First-principles data

Mn3FeNi2 in P4/mmm was studied in MEAM (force field), where its conventional cell volume equals 70.82 Å³ and its number of atoms in the cell equals 6.
Within DFT-PBEsol, HfZrSiGeO8 in I-4m2 is found to have a unit cell volume of 269.3 Å³ and a number of formula units Z of 2.
Within rev-vdW-DF2, Sn(NH3)BrCl in Cm is found to have a cell volume V (Z = 2) of 252.7 Å³.
TiZr₂Si₆ in Cmcm, orthorhombic was studied in DFT-PBE, where its unit cell volume equals 576.4 Å³, its number of formula units Z equals 4 and its volume per atom equals 16.01 Å³.
InCu₃ in Pm-3m, cubic was studied in DFT (LDA), where its unit cell volume (Z = 1) equals 52.12 Å³.
Al₂Fe in Fddd, orthorhombic was studied in SevenNet-0 (machine-learned potential), where its unit cell volume equals 309.9 Å³ and its number of formula units Z equals 8.
Within DFT (LDA), TaTiGe₂Si₂ in F222, orthorhombic is found to have a unit cell volume (Z = 4) of 350.1 Å³.
SnNb₂C MAX phase was studied in DFT-r2SCAN, where its cell volume (Z = 2) equals 127.4 Å³.
Within DFT-r2SCAN, rutile RuO₂ is found to have a cell volume of 62.35 Å³ and a number of formula units Z of 2.
YSb15Br48 in Cm was studied in HSE06+D3, where its cell volume (Z = 2) equals 4017 Å³.
CuAu-ordered GaInP₂ was studied in DFT (LDA), where its cell volume V equals 88.05 Å³ and its number of formula units Z equals 1.
ZnCo₄Sc in F-43m, cubic was studied in DFT-r2SCAN, where its unit cell volume (Z = 4) equals 309.1 Å³ and its volume per atom equals 12.88 Å³.